palladium diarsenide (No. 58) by PBEsol, quasi-harmonic to first order → orientationally averaged linear TEC α at T = 300 K (GGA-PBEsol) 8.9 ppm/°C, linear thermal expansivity α averaged from 300 K to 1000 K using the PBEsol functional 9.5 ppm/°C, mode-averaged Grüneisen parameter at 300 K calculated with the PBEsol functional 1.52
B1 niobium carbide by PBEsol, quasi-harmonic to first order → orientationally averaged linear TEC α at T = 300 K (GGA-PBEsol) 5.7 ppm/°C, linear thermal expansivity α averaged from 300 K to 1000 K using the PBEsol functional 6.9 ppm/°C, mode-averaged Grüneisen parameter at 300 K calculated with the PBEsol functional 1.92; vs experiment: linear thermal expansion coefficient 6.65 10⁻⁶/K (face-centred cubic)
BaAu₄Sn₁₂ (No. 204) by PBEsol, quasi-harmonic to first order → orientationally averaged linear TEC α at T = 300 K (GGA-PBEsol) 12.6 ppm/°C, linear thermal expansivity α averaged from 300 K to 1000 K using the PBEsol functional 12.9 ppm/°C, mode-averaged Grüneisen parameter at 300 K calculated with the PBEsol functional 1.63, thermal pressure coefficient αK_T at 300 K (PBEsol) 2.56 MPa/K
Ac₃Po₄ (No. 220) by PBEsol, quasi-harmonic to first order → orientationally averaged linear TEC α at T = 300 K (GGA-PBEsol) 16.0 ppm/°C, linear thermal expansivity α averaged from 300 K to 1000 K using the PBEsol functional 16.3 ppm/°C, mode-averaged Grüneisen parameter at 300 K calculated with the PBEsol functional 2.04, thermal pressure coefficient αK_T at 300 K (PBEsol) 2.34 MPa/K
CuPN₂ (No. 122) by PBEsol, quasi-harmonic to first order → orientationally averaged linear TEC α at T = 300 K (GGA-PBEsol) 7.0 ppm/°C, linear thermal expansivity α averaged from 300 K to 1000 K using the PBEsol functional 8.6 ppm/°C, mode-averaged Grüneisen parameter at 300 K calculated with the PBEsol functional 1.62, thermal pressure coefficient αK_T at 300 K (PBEsol) 4.57 MPa/K
Mg₅Ni₂Ge (No. 140) by PBEsol, quasi-harmonic to first order → orientationally averaged linear TEC α at T = 300 K (GGA-PBEsol) 15.4 ppm/°C, linear thermal expansivity α averaged from 300 K to 1000 K using the PBEsol functional 16.3 ppm/°C, mode-averaged Grüneisen parameter at 300 K calculated with the PBEsol functional 1.26, thermal pressure coefficient αK_T at 300 K (PBEsol) 2.76 MPa/K
CaZn₂Si₂ (No. 139) by PBEsol, quasi-harmonic to first order → orientationally averaged linear TEC α at T = 300 K (GGA-PBEsol) 16.1 ppm/°C, linear thermal expansivity α averaged from 300 K to 1000 K using the PBEsol functional 17.1 ppm/°C, mode-averaged Grüneisen parameter at 300 K calculated with the PBEsol functional 1.65, thermal pressure coefficient αK_T at 300 K (PBEsol) 3.59 MPa/K
CeOs₄P₁₂ (No. 204) by PBEsol, quasi-harmonic to first order → orientationally averaged linear TEC α at T = 300 K (GGA-PBEsol) 5.7 ppm/°C, linear thermal expansivity α averaged from 300 K to 1000 K using the PBEsol functional 6.6 ppm/°C, mode-averaged Grüneisen parameter at 300 K calculated with the PBEsol functional 1.42, thermal pressure coefficient αK_T at 300 K (PBEsol) 3.24 MPa/K
YThP₂ (No. 166) by PBEsol, quasi-harmonic to first order → orientationally averaged linear TEC α at T = 300 K (GGA-PBEsol) 7.5 ppm/°C, linear thermal expansivity α averaged from 300 K to 1000 K using the PBEsol functional 8.0 ppm/°C, mode-averaged Grüneisen parameter at 300 K calculated with the PBEsol functional 1.40
Mg5TlGa2 (I4/mcm) by PBEsol, quasi-harmonic to first order → orientationally averaged linear TEC α at T = 300 K (GGA-PBEsol) 23.3 ppm/°C, mode-averaged Grüneisen parameter at 300 K calculated with the PBEsol functional 1.57, thermal pressure coefficient αK_T at 300 K (PBEsol) 2.96 MPa/K
Ba₂PbBi₂ (No. 71) by PBEsol, quasi-harmonic to first order → orientationally averaged linear TEC α at T = 300 K (GGA-PBEsol) 17.0 ppm/°C, linear thermal expansivity α averaged from 300 K to 1000 K using the PBEsol functional 17.2 ppm/°C, mode-averaged Grüneisen parameter at 300 K calculated with the PBEsol functional 1.58, thermal pressure coefficient αK_T at 300 K (PBEsol) 1.75 MPa/K
AuAl₉ (No. 63) by PBEsol, quasi-harmonic to first order → orientationally averaged linear TEC α at T = 300 K (GGA-PBEsol) 17.5 ppm/°C, linear thermal expansivity α averaged from 300 K to 1000 K using the PBEsol functional 18.7 ppm/°C, mode-averaged Grüneisen parameter at 300 K calculated with the PBEsol functional 1.98, thermal pressure coefficient αK_T at 300 K (PBEsol) 4.47 MPa/K
B3 beryllium sulfide by PBEsol, quasi-harmonic to first order → orientationally averaged linear TEC α at T = 300 K (GGA-PBEsol) 6.2 ppm/°C, linear thermal expansivity α averaged from 300 K to 1000 K using the PBEsol functional 8.5 ppm/°C, mode-averaged Grüneisen parameter at 300 K calculated with the PBEsol functional 0.83, thermal pressure coefficient αK_T at 300 K (PBEsol) 1.75 MPa/K
Tb₂Pd₂In (No. 127) by PBEsol, quasi-harmonic to first order → orientationally averaged linear TEC α at T = 300 K (GGA-PBEsol) 13.0 ppm/°C, linear thermal expansivity α averaged from 300 K to 1000 K using the PBEsol functional 13.3 ppm/°C, mode-averaged Grüneisen parameter at 300 K calculated with the PBEsol functional 1.91, thermal pressure coefficient αK_T at 300 K (PBEsol) 3.68 MPa/K
AgZn7 (Fm-3m) by PBEsol, quasi-harmonic to first order → orientationally averaged linear TEC α at T = 300 K (GGA-PBEsol) 27.2 ppm/°C, mode-averaged Grüneisen parameter at 300 K calculated with the PBEsol functional 2.61
RbLiCd₃S₄ (No. 160) by PBEsol, quasi-harmonic to first order → orientationally averaged linear TEC α at T = 300 K (GGA-PBEsol) 11.4 ppm/°C, linear thermal expansivity α averaged from 300 K to 1000 K using the PBEsol functional 12.2 ppm/°C, mode-averaged Grüneisen parameter at 300 K calculated with the PBEsol functional 0.98, thermal pressure coefficient αK_T at 300 K (PBEsol) 1.54 MPa/K, PBEsol linear CTE along a at 300 K 9.8 ppm/°C, PBEsol linear thermal expansion coefficient along the b axis at 300 K 9.8 ppm/°C
tantalum monoboride (No. 141) by PBEsol, quasi-harmonic to first order → orientationally averaged linear TEC α at T = 300 K (GGA-PBEsol) 5.0 ppm/°C, linear thermal expansivity α averaged from 300 K to 1000 K using the PBEsol functional 6.1 ppm/°C, mode-averaged Grüneisen parameter at 300 K calculated with the PBEsol functional 1.59
Th5BBi3 (P63/mcm) by PBEsol, quasi-harmonic to first order → orientationally averaged linear TEC α at T = 300 K (GGA-PBEsol) 9.8 ppm/°C, linear thermal expansivity α averaged from 300 K to 1000 K using the PBEsol functional 10.2 ppm/°C, mode-averaged Grüneisen parameter at 300 K calculated with the PBEsol functional 1.66, thermal pressure coefficient αK_T at 300 K (PBEsol) 2.43 MPa/K
ThRu₂P₂ (No. 164) by PBEsol, quasi-harmonic to first order → orientationally averaged linear TEC α at T = 300 K (GGA-PBEsol) 5.7 ppm/°C, linear thermal expansivity α averaged from 300 K to 1000 K using the PBEsol functional 6.2 ppm/°C, mode-averaged Grüneisen parameter at 300 K calculated with the PBEsol functional 1.43, thermal pressure coefficient αK_T at 300 K (PBEsol) 3.06 MPa/K
Mo2PdAl2B2 (Cmmm) by PBEsol, quasi-harmonic to first order → orientationally averaged linear TEC α at T = 300 K (GGA-PBEsol) 8.3 ppm/°C, linear thermal expansivity α averaged from 300 K to 1000 K using the PBEsol functional 9.4 ppm/°C, mode-averaged Grüneisen parameter at 300 K calculated with the PBEsol functional 1.89, thermal pressure coefficient αK_T at 300 K (PBEsol) 5.35 MPa/K
Cu2P (Fm-3m) by PBEsol, quasi-harmonic to first order → orientationally averaged linear TEC α at T = 300 K (GGA-PBEsol) 15.0 ppm/°C, linear thermal expansivity α averaged from 300 K to 1000 K using the PBEsol functional 16.0 ppm/°C, mode-averaged Grüneisen parameter at 300 K calculated with the PBEsol functional 2.10, thermal pressure coefficient αK_T at 300 K (PBEsol) 6.12 MPa/K
YPdP (P63/mmc) by PBEsol, quasi-harmonic to first order → orientationally averaged linear TEC α at T = 300 K (GGA-PBEsol) 9.5 ppm/°C, linear thermal expansivity α averaged from 300 K to 1000 K using the PBEsol functional 10.1 ppm/°C, mode-averaged Grüneisen parameter at 300 K calculated with the PBEsol functional 1.58, thermal pressure coefficient αK_T at 300 K (PBEsol) 3.35 MPa/K
TbScW₂C₃ (No. 8) by PBEsol, quasi-harmonic to first order → orientationally averaged linear TEC α at T = 300 K (GGA-PBEsol) 5.1 ppm/°C, linear thermal expansivity α averaged from 300 K to 1000 K using the PBEsol functional 6.1 ppm/°C, mode-averaged Grüneisen parameter at 300 K calculated with the PBEsol functional 1.13, thermal pressure coefficient αK_T at 300 K (PBEsol) 2.65 MPa/K
Ti3Nb2Si3C (P63/mcm) by PBEsol, quasi-harmonic to first order → orientationally averaged linear TEC α at T = 300 K (GGA-PBEsol) 6.9 ppm/°C, linear thermal expansivity α averaged from 300 K to 1000 K using the PBEsol functional 7.9 ppm/°C, mode-averaged Grüneisen parameter at 300 K calculated with the PBEsol functional 1.50, thermal pressure coefficient αK_T at 300 K (PBEsol) 3.74 MPa/K